DFT results

Crystal & Space group & Functional & Result \\
\hline
HfO3 & Cmcm & rev-vdW-DF2 & unit cell volume 187.7 Å³; number of atoms in the cell 16; volume per atom 11.73 Å³ \\
VRu$_7$ & Fm$\bar{3}$m & MACE-MPA-0 (machine-learned potential) & cell volume 447.6 Å³; number of atoms in the cell 32 \\
CdTiO3 & I4/mcm & DFT (r2SCAN) & conventional cell volume (Z = 4) 222.7 Å³ \\
ZnGeH$_6$ & R$\bar{3}$ & DFT (LDA) & volume of the conventional unit cell (hexagonal axes, 24 atoms) 239.2 Å³ \\
beryllium hexaaluminate & P2$_1$/c & PBE0 & conventional cell volume 1174 Å³; number of atoms in the cell 136 \\
pyrite-type ZnSe2 & Pa-3 & DFT (LDA) & unit cell volume 238.5 Å³; number of formula units Z 4; volume per atom 19.87 Å³ \\
CdHg$_6$Se$_5$Te$_2$ & R3m & N12 & unit cell volume (hexagonal axes) 1305 Å³; number of atoms in the cell 42 \\
orthorhombic zinc silicon nitride & Pna2$_1$ & PET-OMat-S (machine-learned potential) & volume of the unit cell 169.2 Å³; number of atoms in the cell 16 \\
TaW$_2$In & P4/nmm & r2SCAN+rVV10 & unit-cell volume (Z = 2) 146.1 Å³; volume per atom 18.26 Å³ \\
ScNi$_3$N & Pm$\bar{3}$m & DFT (r2SCAN) & conventional cell volume (5 atoms) 56.55 Å³ \\
Lu$_3$GaO$_6$ & R$\bar{3}$ & DFT (r2SCAN) & conventional cell volume (hexagonal axes, Z = 6) 765.6 Å³ \\
MoMnCo2 & Cmcm & DFT (r2SCAN) & cell volume V (16 atoms) 203.7 Å³; volume per atom 12.73 Å³ \\
CsWS$_3$ & C2/m & r2SCAN+rVV10 & unit-cell volume (20 atoms) 575.8 Å³ \\
Rb$_2$SnMg$_2$Te$_4$ & C2/m & PET-OMAD-S (machine-learned potential) & unit cell volume (Z = 2) 630.9 Å³ \\
SnGe & P3m1 & vdW-DF3-opt1 & unit cell volume (6 atoms) 173.9 Å³ \\
LuCo$_2$P$_2$ & I4/mmm & DFT (r2SCAN) & unit cell volume 132.5 Å³; number of atoms in the cell 10 \\